With r²SCAN, we obtain for Eu₄MgC₃P₂ (C2) a conventional cell volume (20 atoms) of 407.6 Å³.
Calculations on Ba₃ZnCdSb₄ (Cm) with LDA+U yield a conventional cell volume of 575.5 Å³, a number of formula units Z of 2 and a volume per atom of 31.97 Å³.
Calculations on Mg₂Rh₄Zn₂B (I4/mmm) with r²SCAN yield a conventional cell volume (18 atoms) of 245.3 Å³.
Calculations on In₃AlS₄ (I4̄2m) with PET-OMat-S (machine-learned potential) yield a conventional cell volume of 403.0 Å³ and a number of formula units Z of 2.
With rMS-RPBEl, we obtain for Ca3Ag2Si (P4/mmm) a conventional cell volume of 152.6 Å³ and a number of formula units Z of 1.
With r²SCAN, we obtain for TaMnAl (Imma) a conventional cell volume of 179.6 Å³ and a number of atoms in the cell of 12.
Calculations on NbCuRhAl (P4mm) with PBEsol yield a conventional cell volume (4 atoms) of 55.91 Å³ and a volume per atom of 13.98 Å³.
Calculations on FeTaTe₃ (P2₁/m) with r2SCAN+rVV10 yield a conventional cell volume of 267.5 Å³, a number of formula units Z of 2 and a volume per atom of 26.75 Å³.
Calculations on BaSrRu2O6 (Fm-3m) with SevenNet-0 (machine-learned potential) yield a conventional cell volume (40 atoms) of 521.7 Å³.
With PBEsol, we obtain for Ca₂HgZnSe₄ (R3m) a conventional cell volume (hexagonal axes) of 709.7 Å³, a number of formula units Z of 3 and a volume per atom of 29.57 Å³.
With Stillinger-Weber (force field), we obtain for HgTe (P6₄22) a conventional cell volume of 188.0 Å³ and a number of atoms in the cell of 6.
With SevenNet-0 (machine-learned potential), we obtain for Sr₂TiN₂Br₂ (I4/mmm) (remark: doubtful: it relaxed to a cell whose proportions differ from the given one's by over 8%) a conventional cell volume (Z = 2) of 293.6 Å³ and a volume per atom of 20.97 Å³.
Calculations on RbAgMnF₆ (Imma) with PBE+U yield a conventional cell volume of 601.6 Å³ and a number of atoms in the cell of 36.
With HSE06, we obtain for La₄Ti₃O₁₂ (R3̄) a conventional cell volume (hexagonal axes, 57 atoms) of 696.6 Å³.
Calculations on CdSb₂PbO₆ (R3) with HSE06 yield a conventional cell volume (hexagonal axes, Z = 3) of 507.6 Å³ and a volume per atom of 16.92 Å³.
With r²SCAN, we obtain for Cr3O2 (Cccm) a conventional cell volume of 255.2 Å³ and a number of formula units Z of 4.
With r²SCAN, we obtain for V₅Si₃ (I4/mcm) a conventional cell volume (Z = 4) of 410.6 Å³.
Calculations on TlAl3Te5 (Cm) with r2SCAN+rVV10 yield a conventional cell volume of 614.9 Å³ and a number of atoms in the cell of 18.
With r²SCAN, we obtain for Ti₂Mo₆Al (C2/m) a conventional cell volume (18 atoms) of 281.8 Å³.
Calculations on ZnNiCr₄S₈ (F4̄3m) with r²SCAN yield a conventional cell volume of 980.6 Å³ and a number of atoms in the cell of 56.
With r²SCAN, we obtain for BaSrHf₂O₆ (I4̄2m) a conventional cell volume (20 atoms) of 282.8 Å³.
Calculations on Ba3B2 (P4/mbm) with r²SCAN yield a conventional cell volume (Z = 2) of 308.5 Å³ and a volume per atom of 30.85 Å³.
With r²SCAN, we obtain for RhAgF₆ (R3̄) a conventional cell volume (hexagonal axes) of 316.5 Å³, a number of formula units Z of 3 and a volume per atom of 13.19 Å³.
Calculations on CoNb₂O₆ (C2/m) with MACE-MPA-0 (machine-learned potential) yield a conventional cell volume of 232.2 Å³ and a number of atoms in the cell of 18.